DFT results

1. Ir1 Ti2 Zn1 (space group P4/mmm, no. 123): r2SCAN meta-GGA titanium 3d density of states at the Fermi energy per eV per titanium atom 1.02, iridium 5d density of states at the Fermi energy per eV per iridium atom 0.59, zinc 3d density of states at the Fermi energy per eV per zinc atom 0.009
2. Ga3 Zr4 (space group P6/mmm, no. 191): r2SCAN meta-GGA zirconium 4d density of states at the Fermi energy per eV per zirconium atom 0.50, gallium 4s density of states at the Fermi energy per eV per gallium atom 0.009, gallium 4p density of states at the Fermi energy per eV per gallium atom 0.090
3. Hf6Zr3O (space group Cmc21): r2SCAN meta-GGA hafnium 5d density of states at the Fermi energy per eV per hafnium atom 0.47, zirconium 4d density of states at the Fermi energy per eV per zirconium atom 0.52, oxygen 2p density of states at the Fermi energy per eV per oxygen atom 0.019
4. Cr5CoRh6 (space group Immm): r2SCAN meta-GGA chromium 3d density of states at the Fermi energy per eV per chromium atom 0.77, cobalt 3d density of states at the Fermi energy per eV per cobalt atom 1.07, rhodium 4d density of states at the Fermi energy per eV per rhodium atom 0.64
5. Ba1 Mg6 Si2 (space group P4/mmm, no. 123): r2SCAN meta-GGA barium 5d density of states at the Fermi energy per eV per barium atom 0.48, silicon 3p density of states at the Fermi energy per eV per silicon atom 0.24
6. Ga1 Ge2 Pd8 (space group C2/m, no. 12): r2SCAN meta-GGA palladium 4d density of states at the Fermi energy per eV per palladium atom 0.28, gallium 4s density of states at the Fermi energy per eV per gallium atom 0.066, gallium 4p density of states at the Fermi energy per eV per gallium atom 0.44, germanium 4s density of states at the Fermi energy per eV per germanium atom 0.10, germanium 4p density of states at the Fermi energy per eV per germanium atom 0.41
7. Ca2MgZn3Sn4 (space group P-4m2): r2SCAN meta-GGA calcium 3d density of states at the Fermi energy per eV per calcium atom 0.17, zinc 3d density of states at the Fermi energy per eV per zinc atom 0.008, tin 5s density of states at the Fermi energy per eV per tin atom 0.041, tin 5p density of states at the Fermi energy per eV per tin atom 0.29
8. Rh5 Zn2 Zr1 (space group I4/mmm, no. 139): r2SCAN meta-GGA zirconium 4d density of states at the Fermi energy per eV per zirconium atom 0.28, rhodium 4d density of states at the Fermi energy per eV per rhodium atom 0.56, zinc 3d density of states at the Fermi energy per eV per zinc atom 0.016
9. LaZnGeO (space group P4/nmm): r2SCAN meta-GGA lanthanum 5d density of states at the Fermi energy per eV per lanthanum atom 0.12, lanthanum 4f density of states at the Fermi energy per eV per lanthanum atom 0.044, zinc 3d density of states at the Fermi energy per eV per zinc atom 0.027, germanium 4s density of states at the Fermi energy per eV per germanium atom 0.010, germanium 4p density of states at the Fermi energy per eV per germanium atom 0.89, oxygen 2p density of states at the Fermi energy per eV per oxygen atom 0.038
10. Cu7 Pd5 (space group C2/m, no. 12): r2SCAN meta-GGA palladium 4d density of states at the Fermi energy per eV per palladium atom 0.35, copper 3d density of states at the Fermi energy per eV per copper atom 0.12
11. La6Co2Al (space group Immm): r2SCAN meta-GGA lanthanum 5d density of states at the Fermi energy per eV per lanthanum atom 0.76, lanthanum 4f density of states at the Fermi energy per eV per lanthanum atom 0.083, cobalt 3d density of states at the Fermi energy per eV per cobalt atom 0.54, aluminum 3p density of states at the Fermi energy per eV per aluminum atom 0.62
12. Pd1 Th2 (space group I4/mcm, no. 140): r2SCAN meta-GGA thorium 6d density of states at the Fermi energy per eV per thorium atom 0.90, thorium 5f density of states at the Fermi energy per eV per thorium atom 0.30, palladium 4d density of states at the Fermi energy per eV per palladium atom 0.16
13. Ni1 Pt2 Ti1 (space group I4/mmm, no. 139): r2SCAN meta-GGA titanium 3d density of states at the Fermi energy per eV per titanium atom 0.49, nickel 3d density of states at the Fermi energy per eV per nickel atom 0.76, platinum 5d density of states at the Fermi energy per eV per platinum atom 0.28
14. Au15 In2 Y2 (space group R3̄m, no. 166): r2SCAN meta-GGA yttrium 4d density of states at the Fermi energy per eV per yttrium atom 0.74, gold 5d density of states at the Fermi energy per eV per gold atom 0.081, indium 5s density of states at the Fermi energy per eV per indium atom 0.078, indium 5p density of states at the Fermi energy per eV per indium atom 0.52
15. Bi3 Ge1 Te4 Y8 (space group R3̄m, no. 166): r2SCAN+rVV10 tellurium 5p density of states at the Fermi energy per eV per tellurium atom 0.074
16. Ti2AlSi2 (space group P4/mbm): r2SCAN meta-GGA titanium 3d density of states at the Fermi energy per eV per titanium atom 1.02, aluminum 3p density of states at the Fermi energy per eV per aluminum atom 0.12, silicon 3p density of states at the Fermi energy per eV per silicon atom 0.087
17. Co1 Cu1 Ge1 Ni1 (space group F4̄3m, no. 216): r2SCAN meta-GGA cobalt 3d density of states at the Fermi energy per eV per cobalt atom 0.43, nickel 3d density of states at the Fermi energy per eV per nickel atom 0.32, copper 3d density of states at the Fermi energy per eV per copper atom 0.13, germanium 4s density of states at the Fermi energy per eV per germanium atom 0.027, germanium 4p density of states at the Fermi energy per eV per germanium atom 0.21
18. Au4 Bi1 Ca5 (space group P4/mmm, no. 123): r2SCAN meta-GGA calcium 3d density of states at the Fermi energy per eV per calcium atom 0.51, gold 5d density of states at the Fermi energy per eV per gold atom 0.042, bismuth 6s density of states at the Fermi energy per eV per bismuth atom 0.030, bismuth 6p density of states at the Fermi energy per eV per bismuth atom 0.48
19. Au5 Ca6 Sb1 (space group Immm, no. 71): r2SCAN meta-GGA calcium 3d density of states at the Fermi energy per eV per calcium atom 0.41, gold 5d density of states at the Fermi energy per eV per gold atom 0.035, antimony 5s density of states at the Fermi energy per eV per antimony atom 0.015, antimony 5p density of states at the Fermi energy per eV per antimony atom 0.18
20. As2 Hg1 (space group C2/m, no. 12): r2SCAN+rVV10 mercury 5d density of states at the Fermi energy per eV per mercury atom 0.005, arsenic 4s density of states at the Fermi energy per eV per arsenic atom 0.016, arsenic 4p density of states at the Fermi energy per eV per arsenic atom 0.091
21. As1 Ni2 Sc6 (space group Immm, no. 71): r2SCAN meta-GGA scandium 3d density of states at the Fermi energy per eV per scandium atom 0.83, nickel 3d density of states at the Fermi energy per eV per nickel atom 0.42, arsenic 4s density of states at the Fermi energy per eV per arsenic atom 0.033, arsenic 4p density of states at the Fermi energy per eV per arsenic atom 0.22
22. Nd5 P12 Ru19 (space group P6̄2m, no. 189): r2SCAN meta-GGA neodymium 5d density of states at the Fermi energy per eV per neodymium atom 0.38, ruthenium 4d density of states at the Fermi energy per eV per ruthenium atom 0.60, phosphorus 3p density of states at the Fermi energy per eV per phosphorus atom 0.13
23. Mg5Ir3 (space group Cmmm): r2SCAN meta-GGA iridium 5d density of states at the Fermi energy per eV per iridium atom 0.27
24. Li3Ni2PtO6 (space group C2/m): r2SCAN+U nickel 3d density of states at the Fermi energy per eV per nickel atom 0.43, platinum 5d density of states at the Fermi energy per eV per platinum atom 1.14, oxygen 2p density of states at the Fermi energy per eV per oxygen atom 0.60
25. B2 Ru5 Sc1 V2 (space group Cmmm, no. 65): r2SCAN meta-GGA scandium 3d density of states at the Fermi energy per eV per scandium atom 0.27, vanadium 3d density of states at the Fermi energy per eV per vanadium atom 0.54, ruthenium 4d density of states at the Fermi energy per eV per ruthenium atom 0.58, boron 2p density of states at the Fermi energy per eV per boron atom 0.13
26. PrMg2 (space group Fd-3m): r2SCAN meta-GGA praseodymium 5d density of states at the Fermi energy per eV per praseodymium atom 1.88
27. Al1 Hf4 Pd1 (space group I422, no. 97): r2SCAN meta-GGA hafnium 5d density of states at the Fermi energy per eV per hafnium atom 1.16, palladium 4d density of states at the Fermi energy per eV per palladium atom 0.25, aluminum 3p density of states at the Fermi energy per eV per aluminum atom 0.33
28. C1 Cr1 Ga1 Nb1 (space group P6̄m2, no. 187): r2SCAN meta-GGA niobium 4d density of states at the Fermi energy per eV per niobium atom 0.66, chromium 3d density of states at the Fermi energy per eV per chromium atom 0.65, gallium 4s density of states at the Fermi energy per eV per gallium atom 0.010, gallium 4p density of states at the Fermi energy per eV per gallium atom 0.15, carbon 2p density of states at the Fermi energy per eV per carbon atom 0.091
29. Ag2 La2 Ni1 (space group C2/m, no. 12): r2SCAN meta-GGA lanthanum 5d density of states at the Fermi energy per eV per lanthanum atom 0.85, lanthanum 4f density of states at the Fermi energy per eV per lanthanum atom 0.076, nickel 3d density of states at the Fermi energy per eV per nickel atom 0.26, silver 4d density of states at the Fermi energy per eV per silver atom 0.038
30. C3 Nb2 S3 V4 (space group C2/c, no. 15): r2SCAN meta-GGA niobium 4d density of states at the Fermi energy per eV per niobium atom 0.54, vanadium 3d density of states at the Fermi energy per eV per vanadium atom 0.95, carbon 2p density of states at the Fermi energy per eV per carbon atom 0.055, sulfur 3p density of states at the Fermi energy per eV per sulfur atom 0.085
31. Ag1 As2 Cu1 La2 O2 (space group P4̄m2, no. 115): r2SCAN meta-GGA lanthanum 5d density of states at the Fermi energy per eV per lanthanum atom 0.13, lanthanum 4f density of states at the Fermi energy per eV per lanthanum atom 0.056, copper 3d density of states at the Fermi energy per eV per copper atom 0.44, silver 4d density of states at the Fermi energy per eV per silver atom 0.30, arsenic 4s density of states at the Fermi energy per eV per arsenic atom 0.018, arsenic 4p density of states at the Fermi energy per eV per arsenic atom 1.22
32. C1 Sc1 Se1 Zr1 (space group P6₃mc, no. 186): r2SCAN meta-GGA scandium 3d density of states at the Fermi energy per eV per scandium atom 0.69, zirconium 4d density of states at the Fermi energy per eV per zirconium atom 0.85, carbon 2p density of states at the Fermi energy per eV per carbon atom 0.10, selenium 4p density of states at the Fermi energy per eV per selenium atom 0.085